Calculated properties

Sr$_{2}$HfSnO$_{6}$ [#14] by r²SCAN → ∂E$_{g}$/∂p 66.5 meV/GPa, theoretical volume deformation potential of the band gap a$_{V}$ -11.1 eV, theoretical a$_{V}$ (lowest direct gap) -11.6 eV, bulk modulus B 167 GPa
ScAuZn [#71] by r²SCAN → unsigned quadrupole coupling constant (QCC) of Zn 31.3 MHz, frequency of the uppermost Zn NQR line 9.35 MHz
Ca3AsN [Pnma], Eu on Ca's site, site 4c at 0.01 0.25 0.04 by r2SCAN with HSE06 band edges → luminescence band width at 300 K for capture of an electron by the defect with charge +1 0.39 eV
MnP-type ZrTe [#62] by r²SCAN → Im ε$_{inter}$ at ħω = 0.5 eV 35, Im ε$_{inter}$ at ħω = 0.75 eV 32, Im ε$_{inter}$ at ħω = 1 eV 19, Im ε$_{inter}$ at ħω = 1.25 eV 17, Im ε$_{inter}$ at ħω = 1.5 eV 19, Im ε$_{inter}$ at ħω = 2 eV 15
Ni$_{4}$PdSe$_{8}$ [#12] by r²SCAN → electronic DOS at the Fermi energy 0.51 per eV per atom
RbLiZn2O3 [P42/mnm], at 300 K by r²SCAN → force from third-order IFCs as % of that from second-order IFCs at classical thermal displacements 24, percentage contribution of four-phonon processes to the scattering of heat-carrying phonons 9, wave-like tunneling share of κ$_{L}$ in percent 7
Mg3HfCo8 [P3m1] by r²SCAN → Hf local moment -0.37 μB
Y$_{6}$SeO$_{12}$ [#148], oxygen self-interstitial by DD-RSH-CAM (remark: further charges may be stable) → trap level E$_{t}$ − E$_{v}$ (+1/0) 1.49 eV, trap depth E$_{c}$ − E$_{t}$ (+1/0) 3.94 eV, trap level E$_{t}$ − E$_{v}$ (0/-2) 3.20 eV, trap depth E$_{c}$ − E$_{t}$ (0/-2) 2.22 eV
CuSc$_{2}$Se$_{4}$ [#227] by r²SCAN → Im ε$_{inter}$ at ħω = 0.5 eV 26, Im ε$_{inter}$ at ħω = 0.75 eV 14, Im ε$_{inter}$ at ħω = 1 eV 5.3, Im ε$_{inter}$ at ħω = 1.25 eV 1.2, Im ε$_{inter}$ at ħω = 1.5 eV 0.93, Im ε$_{inter}$ at ħω = 2 eV 1.5
ordered Hf$_{0.75}$Zr$_{0.25}$O$_{2}$ [#1] by r2SCAN shifted to the HSE06 gap → static refractive index n(0) 2.11, optical dielectric constant 4.43, n at 589 nm 2.14, zero-frequency electronic birefringence Δn(0) 0.052, Δn(589 nm) 0.056, Abbe number V$_{d}$ 47
ZrSnTe [#139] by r²SCAN → ħω_p 3.64 eV, v$_{F}$,rms 4.55 ×10⁵ m/s, ρ·λ 22.1 ×10⁻¹⁶ Ω m², lowest free-carrier plasma energy 1.60 eV, plasma frequency along the direction where it is highest 4.32 eV, resistivity scaling figure of merit ρλ for the best axis 17.4 ×10⁻¹⁶ Ω m²
InGa$_{3}$P$_{2}$Sb$_{2}$ [#35] by r²SCAN → formation energy from the elements -0.27 eV atom⁻¹
LiSrP [P4/nmm] by GAM → bulk elastic modulus 41 GPa
CoCrF$_{6}$ [#2] by r2SCAN+U → theoretical minimum direct energy gap 1.04 eV
Hg3BeS4 [I-42m] by r²SCAN → powder SHG coefficient 45.1 pm/V, max. d$_{SHG}$ (all polarizations parallel) 61.6 pm/V, Miller's delta 0.136 pm/V
Hg$_{3}$O$_{2}$Cl$_{2}$ [#14], holes by HSE06 + spin-orbit coupling → peak thermoelectric power factor per relaxation time at 300 K 16 ×10¹⁰ W/(m K² s), peak thermoelectric power factor per relaxation time at 600 K 32 ×10¹⁰ W/(m K² s), peak thermoelectric power factor per relaxation time at 900 K 37 ×10¹⁰ W/(m K² s)